formula  symmetry  case  functional  remark  top zone-centre optical mode [1/cm]
hexagonal RbScO$_{2}$  P6$_{3}$/mmc  -2% [1$\bar{1}$00] uniaxial strain  CAM-B3LYP  without LO-TO splitting  633